{"formula": "La₂Ni₅Si₄", "sg": "No. 69", "xc": "DFT (PBE)", "total spin moment [μB per formula unit]": 0.00}